According to PBE0, ceria (CeO$_{2}$) (Fm$\bar{3}$m) has a static dielectric constant κ of 27.6. Experiment gives it a static permittivity of 26 (cubic).